Simulation summary

Q: What does r2SCAN+D3(BJ)+SOC give for Zn2Sn2AsBi3 [C2]?
A: The volume of the unit cell (16 atoms) is 507.0 Å³.